compound, space group, method, result
orthorhombic GaAlNAs, "Pmm2, #25", GGA-PBE, unit cell volume 66.34 Å³; number of formula units Z 1; volume per atom 16.59 Å³
orthorhombic Na2K3Cl5, "Immm, #71", PET-OMat-S+D3(BJ) (machine-learned potential), unit cell volume 542.8 Å³; number of formula units Z 2
BaSrI3Cl, R3m, r²SCAN, unit cell volume (hexagonal axes) 765.0 Å³; number of formula units Z 3; volume per atom 42.50 Å³
triclinic C13H14Br2, "P-1, #2", r²SCAN+rVV10, unit cell volume (Z = 2) 606.1 Å³; volume per atom 10.45 Å³
Sm2Fe12P7, P-6, GGA-PBE, cell volume (21 atoms) 257.2 Å³
rhombohedral BiLi2SbO6, "R3, #146", GGA-PBEsol, unit-cell volume (hexagonal axes) 330.1 Å³; number of formula units Z 3; volume per atom 11.00 Å³
BaHfAs2, P63/mmc, r²SCAN+SOC, unit cell volume (8 atoms) 211.0 Å³
orthorhombic Cr3Sc2Si5, "Ibam, #72", GGA-PBE, unit-cell volume (Z = 4) 590.4 Å³; volume per atom 14.76 Å³